At the DFT (r2SCAN) level, SrScRhS4 in P2_1/m, #11 shows a cell volume of 633.1 Å³, a number of atoms in the cell of 28 and a volume per atom of 22.61 Å³.

At the hybrid DFT (HSE06) level, LaWN3 in C2/c, #15 shows a cell volume of 663.2 Å³ and a number of atoms in the cell of 40.

At the DFT (PBEsol) level, Rb2CaThTe4 in P2/m shows a cell volume of 304.0 Å³ and a number of formula units Z of 1.

According to DFT (PBE), InBSb2 in P3m1, #156 has a cell volume (Z = 1) of 107.9 Å³.

According to r2SCAN+D4, Mo5P4Te2 in R3m has a cell volume (hexagonal axes, Z = 3) of 565.6 Å³.

According to DFT (PBEsol), HfNb3 in P4/mmm, #123 has a cell volume (4 atoms) of 73.29 Å³.

At the DFT (PBEsol) level, rock-salt CsF in Fm-3m, #225 shows a cell volume (Z = 4) of 210.0 Å³.

According to rMS-RPBEl, ZrZnGa in F-43m, #216 has a cell volume of 225.4 Å³ and a number of atoms in the cell of 12.